DFT results

When Cs₂CeI₄Br₂ [#139] is calculated with r2SCAN+rVV10, the unit cell volume is 773.6 Å³ and the number of formula units Z is 2.